First-principles data

cubic MnPd in Pm-3m, cubic by LAK => Mn spin moment 4.25 Bohr magnetons [measured: MnPd (P4/mmm): ordered moment = 4.4 μB (for Mn, neutron diffraction)]
CaAl2Cl8 in I41/acd by r2SCAN with spin–orbit coupling => magnitude of the valence-band spin splitting 0.00 meV, valence-band linear Rashba/Dresselhaus spin-splitting coefficient 0.00 eV Å, spin splitting of the conduction band 0.00 meV, spin-splitting strength α in the conduction band 0.00 eV Å
BaSrNb2O6 in P4/mmm by DFT-r2SCAN => average volume per atom 13.5 Å³ per atom
thortveitite (Sc2Si2O7) by DFT-r2SCAN => ratio of bulk to shear moduli (K/G) 2.21, longitudinal acoustic velocity 9.05 km s⁻¹, transverse elastic wave velocity vt 4.81 km s⁻¹, mean acoustic wave velocity 5.37 km s⁻¹, θD 709 K, lower limit of lattice thermal conductivity 2.0 W/mK
monoclinic ZrCo3Ge2Si2 in Pm, monoclinic by mBEEF (remark: doubtful: it includes the strain energy of another functional's geometry) => formation energy -0.27 eV per atom
rhombohedral Pb7Se5Te2 in R-3m, rhombohedral by DFT-r2SCAN => directional harmonic mean hole mass ⟨1/mh*⟩⁻¹ 0.165 m₀
tetragonal SrIrPdGa2 in P4/nmm, tetragonal by DFT-r2SCAN => free-carrier plasma energy without interband screening 4.33 eV, lowest principal unscreened plasma frequency 2.78 eV, lowest plasmon energy ħω_pl 13.06 eV, Q_LSP (−ε′/ε″) at 633 nm 0.49, solar absorptance at zero transmittance 36 %, luminous transmittance of a 10 nm thick film 28 %
CoNiSn6 in C2/m by DFT-r2SCAN => σ_abs/V for a small spherical nanoparticle in water at λ = 400–700 nm 12 μm²/μm³, σ_abs/V for a small spherical nanoparticle in water at λ = 700–1350 nm 3.2 μm²/μm³
Sn2TiTe6 in C2/m by HSE06+D3(BJ) => density of states within about 0.2 eV of the Fermi energy 0.439 states/eV per atom
tetragonal InBN2 in P-4m2, tetragonal by PET-MAD-S 1.6 (machine-learned potential) => K0 221 GPa
FeSi-type RuGe, -0.75% [001] uniaxial strain by PET-OMat-S (machine-learned potential) => total energy per atom referenced to zero strain 0.292 meV/atom, σ (uniaxial, tension positive) -0.923 GPa
monoclinic Mg2Pb4TeSSe4 in C2/m, monoclinic by DFT-r2SCAN => calculated energy gap 0.78 eV
orthorhombic La2O2(CO3) in Cmcm, orthorhombic by DFT-r2SCAN => elastic constant C11 156 GPa, elastic constant C12 82.1 GPa, elastic constant C13 78.7 GPa, elastic constant C22 153 GPa, elastic constant C23 92.7 GPa, elastic constant C33 244 GPa
MoO3 in Pc, holes by HSE06 with spin–orbit coupling => largest ratio of power factor to scattering time at 300 K 8.3 ×10¹⁰ W/(m K² s), largest ratio of power factor to scattering time at 600 K 16 ×10¹⁰ W/(m K² s), largest ratio of power factor to scattering time at 900 K 23 ×10¹⁰ W/(m K² s)
rhombohedral K2CdZr3S8 in R3m, rhombohedral by DFT-HSE06 => calculated direct band gap 2.20 eV, bandgap calculated with spin–orbit coupling (SOC) 1.99 eV
hexagonal Ba2Cu2SbAs in P-6m2, hexagonal by r2SCAN+rVV10 => barium 5p occupation number per atom 6.0, mean energy of the filled barium 5p states measured from the Fermi level -13.95 eV, copper 3d occupation number per atom 9.8, mean energy of the filled copper 3d states measured from the Fermi level -3.11 eV, antimony 5s occupation number per atom 1.7, mean energy of the filled antimony 5s states measured from the Fermi level -9.51 eV
monoclinic Tl2Cu2ZrS4 in C2/m, monoclinic by DFT-r2SCAN => mh* along b 0.48 m₀, mh* (∥ a) 1.6 m₀, hole effective mass mh* normal to the (001) plane 50 m₀
triclinic CsInBr3 in P-1, triclinic by r2SCAN+rVV10 shifted to the HSE06 gap => direct absorption onset at α = 1 μm⁻¹ 3.76 eV, calculated E_onset − Eg 0.09 eV, direct absorption onset at α = 10 μm⁻¹ 3.85 eV, α at 589 nm (direct transitions only) 0.00 per μm, photovoltaic efficiency limit of a 0.5 μm film from direct optical transitions 0.3 %
CsMgMnBi2 in P42/mmc, double counting: fixed, kelvin: 600 by PBEsol+DMFT at 600 K with a fixed double counting => DMFT magnetic-ion character of the band-edge states (lesser of the two edge values, 0 if there is no gap or a broad band defines it) 0.00 %
rhombohedral Sc3InS6 in R3, rhombohedral, Zr-on-Sc substitution, 3a (0, 0, 0.2) by r2SCAN with HSE06 band edges => number of unpaired electrons in the +1 charge state 0.00, number of unpaired electrons in the 0 charge state 1
monoclinic CsRb(O2)Cl in Cm, monoclinic by r2SCAN+rVV10 => average volume per atom 28.4 Å³ per atom
monoclinic PrEuTiO4 in P21/c, monoclinic by r2SCAN+U (remark: 4f moments left out; the magnetic order is undecided) => maximum local magnetic moment 6.64 Bohr magnetons, magnetic polarization J 0.82 T, absolute value of the spin polarization at EF 75 %, ferromagnetic stabilization energy relative to the lowest competing magnetic order -3 meV per magnetic atom
Gd3SbO3 in C2/m by DFT-r2SCAN => ratio of bulk to shear moduli (K/G) 2.24, longitudinal acoustic velocity 4.52 km s⁻¹, transverse elastic wave velocity vt 2.39 km s⁻¹, mean acoustic wave velocity 2.68 km s⁻¹, θD 297 K, lower limit of lattice thermal conductivity 0.72 W/mK
trigonal Ga6ON5 in P3m1, trigonal by DFT-r2SCAN => shear modulus G 82 GPa, modulus of elasticity in tension 212 GPa